Computed values

compound  space group  functional  formation energy from the elements [eV per atom]
Zr4Se3S  C2  SevenNet-0+D3(BJ) (machine-learned potential)  -1.36